{"compound": "Cu2HgSiTe2Se2", "space_group": "C2", "system": "holes", "method": "r2SCAN + spin-orbit coupling", "remark": "The undoped crystal's own electrons and holes change the coefficient by 10 μV/K or more up to 10¹⁹ per cm³ at 600 K and up to 10²⁰ at 900 K, and the second set's often at heavier doping and lower temperature too. Those values, of which some even have their sign reversed, hang on the gap, and on giving electrons and holes the same relaxation time. r2SCAN usually makes a gap too narrow. HSE06 gives these bands a gap of 0.76 eV", "thermoelectric power (TEP) at 900 K with doping of 1e+18 per cubic centimetre [uV/K]": -119, "thermoelectric power (TEP) at 900 K with doping of 1e+19 per cubic centimetre [uV/K]": 28, "thermoelectric power (TEP) at 900 K with doping of 1e+20 per cubic centimetre [uV/K]": 240, "thermoelectric power (TEP) at 900 K with doping of 1e+21 per cubic centimetre [uV/K]": 132}
{"compound": "ordered In0.25Al0.75P", "space_group": "P-43m", "system": "holes in the valence band", "method": "r2SCAN + spin-orbit coupling", "thermoelectric power (TEP) at 900 K with doping of 1e+18 per cubic centimetre [uV/K]": 745, "thermoelectric power (TEP) at 900 K with doping of 1e+19 per cubic centimetre [uV/K]": 547, "thermoelectric power (TEP) at 900 K with doping of 1e+20 per cubic centimetre [uV/K]": 350, "thermoelectric power (TEP) at 900 K with doping of 1e+21 per cubic centimetre [uV/K]": 164}
{"compound": "Ca2PN3", "space_group": "Cmce", "system": "holes in the valence band", "method": "r2SCAN + spin-orbit coupling", "thermoelectric power (TEP) at 900 K with doping of 1e+18 per cubic centimetre [uV/K]": 708, "thermoelectric power (TEP) at 900 K with doping of 1e+19 per cubic centimetre [uV/K]": 509, "thermoelectric power (TEP) at 900 K with doping of 1e+20 per cubic centimetre [uV/K]": 312, "thermoelectric power (TEP) at 900 K with doping of 1e+21 per cubic centimetre [uV/K]": 126}
{"compound": "Ba2TeO5", "space_group": "C2/c", "system": "holes in the valence band", "method": "r2SCAN + spin-orbit coupling", "remark": "The holes are so heavy that they may hop rather than move in bands, which the calculation assumes", "thermoelectric power (TEP) at 900 K with doping of 1e+18 per cubic centimetre [uV/K]": 861, "thermoelectric power (TEP) at 900 K with doping of 1e+19 per cubic centimetre [uV/K]": 662, "thermoelectric power (TEP) at 900 K with doping of 1e+20 per cubic centimetre [uV/K]": 464, "thermoelectric power (TEP) at 900 K with doping of 1e+21 per cubic centimetre [uV/K]": 266}
{"compound": "CaTiSiO5", "space_group": "C2/c", "system": "electrons as charge carriers", "method": "HSE06 + spin-orbit coupling", "thermoelectric power (TEP) at 900 K with doping of 1e+18 per cubic centimetre [uV/K]": -816, "thermoelectric power (TEP) at 900 K with doping of 1e+19 per cubic centimetre [uV/K]": -618, "thermoelectric power (TEP) at 900 K with doping of 1e+20 per cubic centimetre [uV/K]": -420, "thermoelectric power (TEP) at 900 K with doping of 1e+21 per cubic centimetre [uV/K]": -227}
{"compound": "Ba3Bi2MgO9", "space_group": "P-3m1", "system": "electrons as charge carriers", "method": "HSE06 + spin-orbit coupling", "thermoelectric power (TEP) at 900 K with doping of 1e+18 per cubic centimetre [uV/K]": -330, "thermoelectric power (TEP) at 900 K with doping of 1e+19 per cubic centimetre [uV/K]": -224, "thermoelectric power (TEP) at 900 K with doping of 1e+20 per cubic centimetre [uV/K]": -82}
{"compound": "BiInTe3", "space_group": "P21/m", "system": "electrons", "method": "r2SCAN + spin-orbit coupling", "remark": "The undoped crystal's own electrons and holes change the coefficient by 10 μV/K or more up to 10¹⁸ per cm³ at 300 K, up to 10¹⁹ at 600 K and up to 10²⁰ at 900 K, and the second set's often at heavier doping and lower temperature too. Those values hang on the gap, and on giving electrons and holes the same relaxation time. r2SCAN usually makes a gap too narrow. HSE06 gives these bands a gap of 0.24 eV", "thermoelectric power (TEP) at 900 K with doping of 1e+18 per cubic centimetre [uV/K]": -54, "thermoelectric power (TEP) at 900 K with doping of 1e+19 per cubic centimetre [uV/K]": -66, "thermoelectric power (TEP) at 900 K with doping of 1e+20 per cubic centimetre [uV/K]": -110}
{"compound": "Nd2BiN", "space_group": "P4/nmm", "system": "holes in the valence band", "method": "r2SCAN + spin-orbit coupling", "remark": "The undoped crystal's own electrons and holes change the coefficient by 10 μV/K or more up to 10²⁰ per cm³ at 300 K, up to 10²¹ at 600 K and up to 10²¹ at 900 K, and the second set's often at heavier doping and lower temperature too. Those values, of which some even have their sign reversed, hang on the overlap, and on giving electrons and holes the same relaxation time. r2SCAN can close a real gap. In the DFT code and without spin-orbit coupling, HSE06 gives these bands no gap", "thermoelectric power (TEP) at 900 K with doping of 1e+18 per cubic centimetre [uV/K]": -5, "thermoelectric power (TEP) at 900 K with doping of 1e+19 per cubic centimetre [uV/K]": -3, "thermoelectric power (TEP) at 900 K with doping of 1e+20 per cubic centimetre [uV/K]": 7, "thermoelectric power (TEP) at 900 K with doping of 1e+21 per cubic centimetre [uV/K]": 66}
{"compound": "NH4BePO4", "space_group": "Pna21", "system": "electrons as charge carriers", "method": "HSE06 + spin-orbit coupling", "thermoelectric power (TEP) at 900 K with doping of 1e+18 per cubic centimetre [uV/K]": -557, "thermoelectric power (TEP) at 900 K with doping of 1e+19 per cubic centimetre [uV/K]": -360, "thermoelectric power (TEP) at 900 K with doping of 1e+20 per cubic centimetre [uV/K]": -175}
{"compound": "BaSr2Hf2O7", "space_group": "I4/mmm", "system": "electrons as charge carriers", "method": "HSE06 + spin-orbit coupling", "thermoelectric power (TEP) at 900 K with doping of 1e+18 per cubic centimetre [uV/K]": -591, "thermoelectric power (TEP) at 900 K with doping of 1e+19 per cubic centimetre [uV/K]": -393, "thermoelectric power (TEP) at 900 K with doping of 1e+20 per cubic centimetre [uV/K]": -202, "thermoelectric power (TEP) at 900 K with doping of 1e+21 per cubic centimetre [uV/K]": -71}
{"compound": "K3HSe2O8", "space_group": "C2/c", "system": "electrons as charge carriers", "method": "HSE06 + spin-orbit coupling", "thermoelectric power (TEP) at 900 K with doping of 1e+18 per cubic centimetre [uV/K]": -563, "thermoelectric power (TEP) at 900 K with doping of 1e+19 per cubic centimetre [uV/K]": -366, "thermoelectric power (TEP) at 900 K with doping of 1e+20 per cubic centimetre [uV/K]": -180}
{"compound": "ordered Ga0.875Al0.125Sb", "space_group": "F-43m", "system": "electrons as charge carriers", "method": "HSE06 + spin-orbit coupling", "thermoelectric power (TEP) at 900 K with doping of 1e+18 per cubic centimetre [uV/K]": -511, "thermoelectric power (TEP) at 900 K with doping of 1e+19 per cubic centimetre [uV/K]": -349, "thermoelectric power (TEP) at 900 K with doping of 1e+20 per cubic centimetre [uV/K]": -184}